DFT results

1. TiGa3(001) [I4/mmm] on top of ZrAl3(001) [I4/mmm]: r2SCAN+rVV10 separation work 2.76 J m⁻², shortest interatomic distance across the interface 2.59 Å, work function of TiGa3 minus that of ZrAl3 0.23 eV
2. SrTl(110) [Pm-3m] on top of Ti2AlC(0001) [P63/mmc]: r2SCAN+rVV10 separation work 2.34 J m⁻², shortest interatomic distance across the interface 2.80 Å, work function of SrTl minus that of Ti2AlC -1.69 eV
3. V3B4(001) [Immm] on top of Ba3As2O8(0001) [R-3m], fit 2: r2SCAN+rVV10 (remark: this method failed a lab check: work of separation) separation work 0.582 J m⁻²
4. HfSiS(001) [P4/nmm] on top of LaSF(001) [P4/nmm]: r2SCAN+rVV10 (remark: this method failed a lab check: work of separation) separation work 0.298 J m⁻²
5. HfC(100) [Fm-3m] on top of V3S(110) [I-42m]: r2SCAN+rVV10 separation work 3.89 J m⁻², shortest interatomic distance across the interface 2.04 Å, work function of HfC minus that of V3S 0.590 eV
6. AlGaN2(010) [Pmc21] [wurtzite (10-10)] on top of TeO3(01-12) [R-3c], fit 2: r2SCAN+rVV10 separation work 1.78 J m⁻², shortest interatomic distance across the interface 1.81 Å, interface dipole (ID) -3.32 eV
7. MoC(11-20) [P-6m2] on top of MoSe2(0001) [P63/mmc]: r2SCAN+rVV10 (remark: this method failed a lab check: work of separation) separation work 1.16 J m⁻²
8. CuAu(101) on TaN(10−11) (ε-TaN structure): r2SCAN+rVV10 ideal work of separation (W_sep) 2.71 J m⁻², interfacial work of adhesion (bounded above by 2γ of the metal) 2.71 J m⁻², interfacial distance 1.65 Å
9. C(0001) [P63/mmc] on top of Hf2Ge(101) [I4/mcm]: r2SCAN+rVV10 separation work 0.75 J m⁻², shortest interatomic distance across the interface 2.46 Å, work function of C minus that of Hf2Ge 0.69 eV
10. ThCu2P2(0001) [P-3m1] on top of YSF(0001) [P63/mmc]: r2SCAN+rVV10 separation work 0.605 J m⁻², shortest interatomic distance across the interface 2.12 Å, interface dipole (ID) -0.306 eV
11. CaCd2P2(10-11) [P-3m1] on top of Ca2AsI(0001) [R-3m], fit 2: r2SCAN+rVV10 separation work 0.260 J m⁻², shortest interatomic distance across the interface 3.31 Å, interface dipole (ID) 0.0330 eV
12. MnTiO3(10-14) [R-3] on top of ZrS3(001) [P21/m]: r2SCAN+rVV10 separation work 0.398 J m⁻², shortest interatomic distance across the interface 2.81 Å, interface dipole (ID) 0.358 eV